First-principles data

At the r²SCAN level, VTaCP in No. 187 shows a unit cell volume (Z = 1) of 61.57 Å³.
According to PET-MAD-S 1.6 (machine-learned potential), Hf₂CS in No. 166 has a cell volume (hexagonal axes, Z = 3) of 180.1 Å³.
According to r²SCAN, Sr₃SiP₄ in No. 62 has a cell volume V (32 atoms) of 787.2 Å³ and a volume per atom of 24.60 Å³.
According to PBEsol, MnNiCu in No. 107 has a unit cell volume of 68.95 Å³, a number of formula units Z of 2 and a volume per atom of 11.49 Å³.
At the r2SCAN+rVV10 level, Fr4Pb3Cl10 in I4/mmm shows a conventional cell volume of 1260 Å³ and a number of formula units Z of 2.
According to PBEsol, GaAlO₃ in No. 8 has a volume of the unit cell of 199.8 Å³ and a number of formula units Z of 4.
At the r²SCAN level, ThTaN₃ in No. 167 shows a cell volume (hexagonal axes, 30 atoms) of 393.0 Å³ and a volume per atom of 13.10 Å³.
At the r²SCAN level, TiFe₅Al₂ in No. 141 shows a cell volume of 409.0 Å³ and a number of formula units Z of 4.
According to SevenNet-l3i5 (machine-learned potential), Ba₃Pb₂ in No. 96 has a unit cell volume (20 atoms) of 868.2 Å³ and a volume per atom of 43.41 Å³.
At the SOGGA level, HfCoC₂ in No. 129 shows a volume of the unit cell (8 atoms) of 77.17 Å³.
According to PBEsol, RbNa2Bi in Fm-3m has a volume of the conventional unit cell of 506.8 Å³ and a number of formula units Z of 4.
According to LDA, ZrGeO4 in Cmmm has a unit cell volume of 129.8 Å³ and a number of atoms in the cell of 12.
At the r²SCAN level, KLa2CuTe4 in P2/m shows a volume of the unit cell (Z = 2) of 561.1 Å³.
At the MACE-MPA-0 (machine-learned potential) level, Mn₂Fe₃Ni₇ in No. 69 shows a cell volume (Z = 4) of 547.6 Å³ and a volume per atom of 11.41 Å³.
At the r²SCAN level, Rb2SnClBr5 in I4mm shows a cell volume (18 atoms) of 607.3 Å³.
At the r²SCAN level, BaMnAsF in P4/nmm shows a cell volume V of 174.9 Å³, a number of atoms in the cell of 8 and a volume per atom of 21.86 Å³.
According to HSE06, Co₄Al₃Ge in No. 47 (remark: doubtful) has a unit cell volume of 92.26 Å³ and a number of formula units Z of 1.
At the PBEsol level, MnPtO₃ in No. 148 shows a cell volume V (hexagonal axes, Z = 6) of 333.1 Å³ and a volume per atom of 11.10 Å³.
At the r²SCAN level, WPt₄ in No. 87 shows a cell volume (Z = 2) of 152.2 Å³ and a volume per atom of 15.22 Å³.
At the r²SCAN level, Pb₄PtS₂Se₃ in No. 160 shows a unit cell volume (hexagonal axes, Z = 3) of 768.1 Å³.
At the r2SCAN+D4 level, V₂AlC MAX phase in No. 194 shows a unit-cell volume of 93.84 Å³ and a number of formula units Z of 2.
According to r²SCAN, SrAu₆Al₃ in No. 1 has a unit cell volume of 202.3 Å³ and a number of atoms in the cell of 10.
According to r²SCAN, Zn₂PdO₄ in No. 91 has a cell volume (Z = 4) of 306.9 Å³ and a volume per atom of 10.96 Å³.
At the HSEsol level, MgCdSn2O6 in Pm shows a cell volume V of 137.9 Å³ and a number of formula units Z of 1.